Computed values

formula; space group; case; theory; computed Eg^dir [eV]
RbPaF6; Cmme; at 7.5 GPa; PBE0; 7.130